DFT results

crystal, space group, system, experimental value, functional, remark, result
cubic cesium germanium bromide, No. 221, -, -, DFT-LDA, -, Poisson's ratio (Voigt–Reuss–Hill average) 0.266; longitudinal acoustic velocity (polycrystalline average) 3.364 km s⁻¹; transverse elastic wave velocity in the polycrystal 1.900 km s⁻¹; Debye temperature (elastic) 199.3 K
α-sodium aluminate, No. 166, -, -, PBE0, -, calculated VBM–CBM gap 7.58 eV
Mg2RbAgF6, P4/mmm, 1 + 1 superlattice, -, GGA-PBE, -, heat of formation -2.87 eV per atom
Ga3PtIr2Zr3, No. 189, -, -, r²SCAN, -, heat of formation -0.99 eV per atom
TiSnSr2O6, No. 87, -, -, DFT-LDA, doubtful: it includes the strain energy of another functional's geometry, heat of formation -3.17 eV per atom
wurtzite zinc oxide, -, "uniaxial ε_[0001] = +2.4%, ε⊥ = 0", "unstrained ZnO (wurtzite, P63mc): band gap 3.37 eV (bulk)", GGA-PBE, -, calculated min. direct gap 0.647 eV
TaVFe2Sb2, P-4m2, temperature: 300, -, Boltzmann equation in PET-OMat (on a structure that the potential relaxed and DFT didn't), -, "phonon mean free path at which the normalized cumulative κL reaches 0.5 (BTE with an MLFF, T = 300 K) 39.2 nm"
CuGaO(PO4), C2/m, -, -, r²SCAN, -, ρ_calc 4.37 g cm⁻³; energy relative to competing phases 21 meV/atom; cohesive energy 4.94 eV per atom